## copper(II) fluorosulfate (P-1)
r2SCAN+rVV10 results
energy above hull: 0.0 meV/atom
cohesive energy: 4.13 eV/atom
density: 3.10 g/cm³

## Ba2PbNpO6 (C2/m)
r2SCAN+U results
energy above hull: 25 meV/atom
density: 7.77 g/cm³

## RbSbCl2F2 (P2/c)
r2SCAN+rVV10 results
energy above hull: 26 meV/atom
cohesive energy: 3.48 eV/atom
density: 3.63 g/cm³
formation energy with spin-orbit coupling: -2.137 eV/atom

## Ba2Mg2CuP3 (P6_3/mmc)
r2SCAN results
energy above hull: 7 meV/atom
cohesive energy: 3.73 eV/atom
density: 4.08 g/cm³

## MgHgNiF6 (P-31c)
r2SCAN+U results
energy above hull: 29 meV/atom
density: 5.72 g/cm³
formation energy with spin-orbit coupling: -2.559 eV/atom

## C10H28Cl4N4O4 (P-1)
r2SCAN+rVV10 results
energy above hull: 315 meV/atom
cohesive energy: 3.87 eV/atom
density: 1.47 g/cm³

## C16H24N6O8 (P-1)
r2SCAN+rVV10 results
energy above hull: 155 meV/atom
cohesive energy: 4.70 eV/atom
density: 1.58 g/cm³

## Tl2BeCl4 (P21/m)
r2SCAN+rVV10 results
energy above hull: 0.0 meV/atom
cohesive energy: 3.45 eV/atom
density: 5.13 g/cm³
formation energy with spin-orbit coupling: -1.423 eV/atom

## CsSrPuCl6 (P-31c)
r2SCAN+rVV10 results
energy above hull: 67 meV/atom
cohesive energy: 4.15 eV/atom
density: 3.36 g/cm³
formation energy with spin-orbit coupling: -2.554 eV/atom

## NaNb4(PO4)6 (R-3)
r2SCAN results
energy above hull: 13 meV/atom
cohesive energy: 5.87 eV/atom
density: 3.26 g/cm³

## Na2ScTiS4 (P2/m)
r2SCAN results
energy above hull: 17 meV/atom
cohesive energy: 4.63 eV/atom
density: 2.86 g/cm³

## chromium(VI) oxide (C2/c)
r2SCAN+rVV10 results
energy above hull: 55 meV/atom
cohesive energy: 4.72 eV/atom
density: 2.92 g/cm³
experimental value: CrO3 (Ama2): cohesive energy 1733.6 kJ/mol, or 4.4919 eV per atom (298.15 K, atomisation enthalpy at 298 K), density 2.74 g/cm³